Within DFT (r2SCAN), L12 Pt₃Sn (under biaxial strain of +1% in the (001) plane) is found to have a resistivity times mean free path, ρλ (in the basal plane) of 40.92 10⁻¹⁶ Ω m², a resistivity times mean free path, ρλ (along c) of 27.62 10⁻¹⁶ Ω m², an energy relative to the unstrained cell of 2.456 meV/atom and a mean in-plane stress, positive in tension of 2.293 GPa.
Experiment gives SiO2 (phase not stated) a band gap of 9.0 eV (indirect). Within PW91, beta-cristobalite SiO₂ in I4̄2d is found to have a calculated band gap of 5.86 eV.
Within DFT (PBE), BaPtF₆ in R3̄ is found to have a density of 6.04 g/cm³, an energy above competing phases of -176 meV/atom and a cohesive energy of 4.21 eV/atom.
Within DFT (r2SCAN), VReCo₂B₂ in Pmn2₁ is found to have a density of 10.97 g/cm³, an energy above competing phases of -3 meV/atom, a cohesive energy of 6.12 eV/atom and a states at Fermi level of 0.31 per eV per atom.